Calculated properties

tetragonal LaFeGe₃ [I4mm] / r²SCAN (remark: without LO-TO splitting) / highest phonon wavenumber at q = 0 (without LO–TO splitting): 306 cm⁻¹
cubic Ca₄As₂Te [Fd3̄m] / r2SCAN+rVV10 and r2SCAN / Fröhlich α (electrons): 1.34 / electron polaron binding energy E_p: 36 meV / electron polaron mass: 0.63 mₑ / Frohlich coupling strength for holes: 2.63 / E_bind of the hole polaron: 72 meV
orthorhombic MoRhIr₄ [Cmmm] / r²SCAN / second-order elastic constant C11: 565 GPa / second-order elastic constant C12: 255 GPa / second-order elastic constant C13: 237 GPa / second-order elastic constant C22: 551 GPa / second-order elastic constant C23: 235 GPa / second-order elastic constant C33: 562 GPa
TiCu2 [P63/mmc], Fe substituting for Cu (site 1 of 2), 1 in 24 / PBEsol (remark: doubtful) / substitutional energy: 0.10 eV
orthorhombic CaPd₆Bi₆ [Immm] / r²SCAN / 4d-projected electron count per Pd site in the occupied bands: 9.4 / band center ε_4d − E_F of occupied Pd states: -2.83 eV / 6s-projected electron count per Bi site in the occupied bands: 1.8 / band center ε_6s − E_F of occupied Bi states: -11.12 eV / 6p-projected electron count per Bi site in the occupied bands: 3.2 / band center ε_6p − E_F of occupied Bi states: -3.48 eV
orthorhombic La₅Ti₅O₁₇ [Pnnm], (010) slab, outermost layer O, subsurface LaO / r²SCAN / mean tensile surface stress (τ_11 + τ_22)/2: 1.2 N/m
hexagonal LaCu₃Ga₂ [P6₃/mmc] / r²SCAN / magnitude of the Ga quadrupole coupling constant: 0.918 MHz / highest nuclear quadrupole resonance frequency of gallium: 0.459 MHz
monoclinic Ba₂YNpO₆ [C2/m] / r2SCAN+U / energy above the ground-state hull: 0.0 meV per atom / theoretical density: 7.06 g/cc
hexagonal Mg₃RhIr₂Sn₃ [P6̄2m] / r²SCAN / density of states at the Fermi level with spin-orbit coupling: 0.41 per eV per atom
orthorhombic Cu₂SnTe₃(121)/trigonal La₂O₃(011̄1) Schottky contact / r2SCAN+rVV10 with HSE06 band edges (remark: this method failed a lab check: a barrier's change between two metals on one substrate) / Φ_Bn: 3.23 eV / Φ_Bp: 2.05 eV
magnesium oxide, vacancy–nitrogen defect pair (Va_Mg–N_O) / PBE0 (remark: N_O–v_Mg(+5) may not be converged; N_O–v_Mg(+3) can rearrange into a lower defect; N_O–v_Mg can rearrange into a lower defect) / (+5/+3) charge transition level above the VBM: 0.76 eV
ε-titanium monoxide / r2SCAN+U / theoretical density: 5.06 g/cc / Fermi-level density of states: 0.101 per eV per atom [experiment: TiO (rock salt, Fm-3m): density = 4.888 g/cm³]